Computed values

When ZnSbP (R3m) is calculated with DFT-PBEsol, the cell volume (hexagonal axes) is 178.8 Å³ and the number of atoms in the cell is 9. When TaMo2Ni (R-3m) is calculated with r2SCAN+rVV10, the unit cell volume (hexagonal axes) is 181.3 Å³, the number of atoms in the cell is 12 and the volume per atom is 15.11 Å³. When WSTe (R3m, #160) is calculated with PET-OMAD-S+D3(BJ) (machine-learned potential), the volume of the conventional unit cell (hexagonal axes, 9 atoms) is 172.9 Å³. We ran DFT-PBE on the Ca-Cu compound CaCu2 (Imma, #74) and found that its unit cell volume (12 atoms) is 225.6 Å³. We ran DFT (r2SCAN) on the Li-Ba-Pt compound LiBaPt (Pnma, #62) and found that its conventional cell volume is 300.2 Å³ and its number of formula units Z is 4. We ran r2SCAN+rVV10 on SrCaI2Br2 (C2/m) and found that its volume of the conventional unit cell is 470.3 Å³ and its number of formula units Z is 2. When the yttrium gallium aluminum nitride YGaAl2N4 (Cm, #8) is calculated with MACE-MPA-0 (machine-learned potential), the unit cell volume is 204.3 Å³ and the number of formula units Z is 2. When Zr2RhZn (Amm2) is calculated with DFT (r2SCAN), the cell volume V is 148.0 Å³ and the number of atoms in the cell is 8. When In2Ge2S7 (Fd-3m, #227) is calculated with PET-OMAD-S (machine-learned potential), the conventional cell volume (88 atoms) is 1772 Å³ and the volume per atom is 20.14 Å³. When the thallium rhodium fluoride Tl3RhF6 (Fm-3m, #225) is calculated with r2SCAN+rVV10, the unit-cell volume (Z = 4) is 725.6 Å³. When ordered W0.5Mo0.5 (P21/m, #11) is calculated with MACE-MPA-0 (machine-learned potential), the unit cell volume is 63.44 Å³ and the number of atoms in the cell is 4. We ran DFT (r2SCAN) on DyMoO4Cl (C2/m) and found that its unit cell volume (Z = 4) is 481.9 Å³ and its volume per atom is 17.21 Å³.